DFT results

Crystal, Space group, Functional, Remark, Result
KBiHgSe3, P21/m, r2SCAN+rVV10, -, energy above the convex hull 43 meV per atom; E_coh 2.71 eV atom⁻¹; volumetric mass density 6.26 g/cc; spin-orbit-corrected formation energy per atom -0.619 eV atom⁻¹
TaNbCrRu, P4mm, r2SCAN meta-GGA, -, shear modulus 103 GPa; elastic modulus 271 GPa; lateral contraction ratio ν 0.32; volumetric mass density 11.7 g/cc; bulk modulus 247 GPa; elastic anisotropy index Aᵁ 0.58
Co2UN2, C2/c, r2SCAN meta-GGA, the magnetic order is undecided, largest atomic magnetic moment 1.95 μB; saturation magnetization 0.62 T; Fermi-level spin polarization magnitude 72 %; FM stabilisation energy against the most favourable competing order 2 meV per magnetic atom
ordered Sn0.75Ge0.25, Cc, DFT (PBEsol), -, total magnetic moment per atom 0.0 μB/atom